compound; space group; functional; remark; result
Ta7Ni18Pd3; P21/m; DFT-r2SCAN; -; net magnetic moment 0.00 μB/formula unit
tetragonal Co2ZrO4; P4_1; PBE+U; -; magnetic moment per formula unit 0.00 μB
hexagonal CePt2Zn3; P6/mmm; WC; another spin order may be lower; total magnetic moment per formula unit 0.59 μB
cubic ZnMnCr4Se8; F-43m; DFT-r2SCAN; -; total spin moment 17.00 μB per formula unit
triclinic CaCd15Be8O24; P1; r²SCANh; -; net magnetic moment 0.00 μB/formula unit
orthorhombic MnNi4; Immm; DFT-r2SCAN; -; magnetic moment 6.55 μB per formula unit
hexagonal Ba2ZnSi3; P6/mmm; r²SCAN+rVV10; -; magnetic moment 0.00 μB per formula unit
NaBSe2; Pmna; DFT-r2SCAN; -; magnetic moment per formula unit 0.00 μB
Mg3PbBi; P3m1; DFT-r2SCAN; -; magnetic moment per formula unit 0.00 μB
VPt3; Pm-3m; DFT-r2SCAN; -; total magnetic moment per formula unit 1.39 μB
orthorhombic Sr2OF2; Pnma; r²SCAN+rVV10; -; total magnetic moment per formula unit 0.00 μB
EuB2O3F2; P31m; HSE06+D3; -; net magnetic moment 7.00 μB/formula unit
MnPtS2; C2/m; DFT-PBE; -; total spin moment 0.00 μB per formula unit
rock-salt europium(II) telluride; -; r²SCAN+rVV10; -; total magnetic moment 7.0 μB/formula unit
monoclinic MgTiN2; P2/c; DFT-HSE06; -; magnetic moment 0.00 μB/formula unit
monoclinic RbAlGe2O6; C2/m; DFT-r2SCAN; -; total magnetic moment 0.00 μB/formula unit